| compound | symmetry | functional | average volume per atom [Å^3/atom] |
|---|---|---|---|
| Mn2ZnF6 | Immm, no. 71 | r2SCAN+rVV10 | 11 |